Computed values

r²SCAN predicts that Cr2MnAuN (Pmm2) has a calculated band gap with spin-orbit coupling of 0.00 eV.
r²SCAN gives HfCuGa2 (No. 63) a calculated band gap with spin-orbit coupling of 0.00 eV.
r²SCAN gives Hf2CuZn16 (No. 160) a calculated band gap with spin-orbit coupling of 0.00 eV.
r²SCAN predicts that Tb4Ir7Ge6 (Im-3m) (remark: 4f levels left out) has a calculated band gap with spin-orbit coupling of 0.00 eV.
r²SCAN gives Fe2Ni5Ir (No. 55) a calculated band gap with spin-orbit coupling of 0.00 eV.